Simulation summary

Co2(PO4)(OH) [Pnnm] | r2SCAN+U | elastic stiffness C11: 103 GPa | elastic stiffness C12: 64.8 GPa | elastic stiffness C13: 70.0 GPa | elastic stiffness C22: 197 GPa | elastic stiffness C23: 77.3 GPa | elastic stiffness C33: 173 GPa